Calculated properties

[r2SCAN, from the Fermi surface] HfLuB4 (space group P6/mmm): average unscreened plasma frequency = 5.72 eV